First-principles data

crystal & symmetry & method & density of states N(E) averaged over approximately E$_{F}$ ± 0.2 eV [states/eV per atom] \\
\hline
HfNbCSn & P6$_{3}$mc & HSE06 & 0.449 \\